Simulation summary

At the r²SCAN level, TiVW2 (space group Immm) shows an Im ε_inter at ħω = 0.5 eV of 102, an Im ε_inter at ħω = 0.75 eV of 63, an Im ε_inter at ħω = 1 eV of 37, an Im ε_inter at ħω = 1.25 eV of 29, an Im ε_inter at ħω = 1.5 eV of 25 and an Im ε_inter at ħω = 2 eV of 22.
At the r²SCAN level, Mg5Pt2AgIn2 (space group P4/mbm) shows an Im ε_inter at ħω = 3 eV of 5.9 and an Im ε_inter at ħω = 5 eV of 3.5.
According to r²SCAN, Y6Ru5Cu (space group Immm) has an Im ε_inter at ħω = 3 eV of 9.9 and an Im ε_inter at ħω = 5 eV of 9.3.
According to r²SCAN, Sc2Cu4Be3 (space group Fmmm) has an Im ε_inter at ħω = 3 eV of 12 and an Im ε_inter at ħω = 5 eV of 7.4.
At the r²SCAN level, Sc2TiAuN (space group P4/mmm) shows an Im ε_inter at ħω = 0.5 eV of 34, an Im ε_inter at ħω = 0.75 eV of 23, an Im ε_inter at ħω = 1 eV of 27, an Im ε_inter at ħω = 1.25 eV of 15, an Im ε_inter at ħω = 1.5 eV of 15 and an Im ε_inter at ħω = 2 eV of 22.
At the r²SCAN level, Al2C (space group P-3m1) shows an Im ε_inter at ħω = 0.5 eV of 3.2, an Im ε_inter at ħω = 0.75 eV of 13, an Im ε_inter at ħω = 1 eV of 10, an Im ε_inter at ħω = 1.25 eV of 9.0, an Im ε_inter at ħω = 1.5 eV of 9.2 and an Im ε_inter at ħω = 2 eV of 12.
According to r²SCAN, Ca5Al (space group Cmmm) has an Im ε_inter at ħω = 3 eV of 3.7 and an Im ε_inter at ħω = 5 eV of 2.9.
According to r²SCAN, ScNi5Ge2 (space group Immm) has an Im ε_inter at ħω = 3 eV of 10 and an Im ε_inter at ħω = 5 eV of 8.4.